DFT results

At the r²SCAN shifted to the HSE06 gap level, K2LaTa5O15 (space group P4/mbm) shows a long-wavelength index of refraction of 2.08, a high-frequency dielectric constant of 4.31, a n at 589 nm of 2.13, an optical anisotropy Δn in the long-wavelength limit of 0.022, a birefringence Δn at 589 nm of 0.028 and an Abbe number of 27.
According to r²SCAN shifted to the HSE06 gap, Li4US5 (space group I4/m) has a long-wavelength index of refraction of 2.65, a high-frequency dielectric constant of 7.04, a n at 589 nm of 3.64, an optical anisotropy Δn in the long-wavelength limit of 0.039, a birefringence Δn at 589 nm of 0.908 and an energy at which direct absorption first reaches 1 per micrometre of 2.08 eV.